Computed values

GaRuNiV (I-4m2) | r2SCAN | colour parameter L* 83 | CIELAB red-green coordinate a* -2 | yellowness (b*) 1 | metric chroma C*ab 2